Calculated properties

Calculations on a crystalline MoN/HfO2 stack with r²SCAN with HSE06 band edges (remark: a learned potential made the glass; doubtful) yield a hole barrier of 4.062 eV.

With r²SCAN with HSE06 band edges, we obtain for a Zr3Lu/HfO2 stack (remark: a learned potential made the glass; doubtful) a hole barrier of 4.534 eV.

Calculations on a crystalline Zn/Al2O3 stack, with 2 interfacial O atoms per nm² with r²SCAN with HSE06 band edges (remark: a learned potential made the glass; doubtful) yield a hole barrier of 4.212 eV.

With r²SCAN with HSE06 band edges, we obtain for a crystalline Mo3HfC4/HfO2 stack, with 4.5 interfacial O atoms per nm² (remark: a learned potential made the glass; doubtful) a hole barrier of 3.689 eV.

Calculations on a LuRu/Al2O3 stack with r²SCAN with HSE06 band edges (remark: a learned potential made the glass; doubtful) yield a hole barrier of 4.813 eV.

With r²SCAN with hybrid band edges, we obtain for a Pr2Zr2O7/4H-SiC gate stack (remark: a learned potential made the glass; 4f levels left out) a hole barrier of 2.08 eV.

With r²SCAN with HSE06 band edges, we obtain for a Ta3W/HfO2 stack (remark: a learned potential made the glass; doubtful) a hole barrier of 4.139 eV.

Calculations on a Pt3Nb/ZrO2 stack with r²SCAN with HSE06 band edges (remark: a learned potential made the glass; doubtful) yield a hole barrier of 3.26 eV.

Calculations on a Sc/HfO2 stack with r²SCAN with HSE06 band edges (remark: a learned potential made the glass; doubtful) yield a hole barrier of 4.49 eV.

With r²SCAN with hybrid band edges, we obtain for a Ga0.6Si0.4O1.24N0.31/4H-SiC gate stack (remark: a learned potential made the glass) a hole barrier of 1.599 eV.

With r²SCAN with HSE06 band edges, we obtain for a largely disordered CaOs/HfO2 stack (remark: a learned potential made the glass; doubtful) a hole barrier of 4.664 eV.

Calculations on a crystalline HfC/HfSiO4 stack, with 2 interfacial O atoms per nm² with r²SCAN with HSE06 band edges (remark: a learned potential made the glass; doubtful) yield a hole barrier of 3.301 eV.

With r²SCAN+rVV10 with HSE06 band edges, we obtain for single-layer BiOBr on an Ag(100) electrode (remark: this method failed a lab check: a barrier's change between two contacts, against spectra) a hole barrier of 3.59 eV.

With r²SCAN with hybrid band edges, we obtain for a CaHfO3/4H-SiC gate stack (remark: a learned potential made the glass) a hole barrier of 2.524 eV.

Calculations on MoRu on amorphous HfSiO4 with r²SCAN with HSE06 band edges (remark: a learned potential made the glass; doubtful) yield a hole barrier of 4.463 eV.

With r²SCAN with HSE06 band edges, we obtain for PdTa on amorphous HfO2 (remark: a learned potential made the glass; doubtful) a hole barrier of 3.834 eV.

Calculations on a crystalline Zr3AlC4/HfO2 stack with r²SCAN with HSE06 band edges (remark: a learned potential made the glass; doubtful) yield a hole barrier of 4.503 eV.

Calculations on a crystalline Ti3Hf/Al2O3 stack with r²SCAN with HSE06 band edges (remark: a learned potential made the glass; doubtful) yield a hole barrier of 4.87 eV.

With r²SCAN with HSE06 band edges, we obtain for a NbPt/HfSiO4 stack (remark: a learned potential made the glass; doubtful) a hole barrier of 4.54 eV.

With r²SCAN with HSE06 band edges, we obtain for NiRu on amorphous SiO2 (remark: a learned potential made the glass; doubtful) a hole barrier of 4.986 eV.

Calculations on a Mg2Pr2O5/GaN gate stack with r²SCAN with hybrid band edges (remark: a learned potential made the glass; 4f levels left out) yield a hole barrier of 0.794 eV.